Simulation summary

r²SCAN predicts that NbMoHfC (space group P-6m2) has a min. optical phonon freq. at Γ (imag. as negative) of -51.18 cm⁻¹.
HSE06 predicts that Mg6PtO8 (space group Cmmm) has a calculated band gap of 4.12 eV.
r2SCAN+U gives Na2NiMn4Cl13 (space group P-1) a calculated minimum direct energy gap of 0.23 eV.
HSE06 predicts that rhombohedral BaTiO3 (space group R3m) (+3% uniaxial strain along [0001]) has a calculated lowest direct bandgap of 4.323 eV. Measurements on unstrained BaTiO3 (tetragonal, P4mm) find a smallest direct gap of 3.13 eV (single crystal, 298 K, from k^2 extrapolation, optical absorption edge).
RPBE+D3 predicts that a 2D sheet of 4H-SnSe2 (thickness of 2 layers) has a cleaving energy of 0.28 J m-2.
r²SCAN gives Be6 Ir3 Os4 Re2 (space group I4/mmm) a density of 16.83 g/cm^3, a cohesion energy of 6.44 eV per atom and a density of states at the Fermi energy of 0.49 per eV per atom.
PET-OMAD-S (machine-learned potential) predicts that Al3 Co1 Ir2 (space group P-3m1) has a polycrystalline transverse sound velocity of 2.965 km s⁻¹ and an elastic Debye temperature θD of 421.7 K.
r²SCAN predicts that B2 Rh2 Y1 (space group I4/mmm) has a density of 7.65 g/cm^3, a cohesion energy of 6.22 eV per atom and a density of states at the Fermi energy of 0.25 per eV per atom.
r2SCAN+rVV10 predicts that pyrite-type MgSe2 has an electron large-polaron effective mass of 0.790 mₑ, a Fröhlich coupling constant for electrons of 0.86, a large electron polaron binding energy of 32.1 meV, a Fröhlich polaron coupling constant αh of valence-band holes of 1.07, a hole Fröhlich polaron binding energy E_pol of 39.8 meV and a ⟨ħω_LO⟩ of 37 meV.
HSE06 gives BaInSiF (space group P4/nmm) a density of 5.19 g/cm^3 and an energy relative to the most stable decomposition products of 114 meV/atom.
PBEsol+DMFT at 600 K, paramagnetic gives Cr3 O8 Os1 (space group Pmmm) (double counting: following, kelvin: 600) a calculated paramagnetic-phase band gap from dynamical mean-field theory of 0.0 eV, a largest dynamically screened local magnetic moment along a single axis in the paramagnetic phase (DMFT) of 2.8 μB and a maximum instantaneous local moment along a single axis (DMFT) of 3.05 μB.
PBE0@PBE predicts that the (100) surface of InAl2As3 (space group I-4m2) (8.2 Å film) has a calculated band gap of 2.35 eV.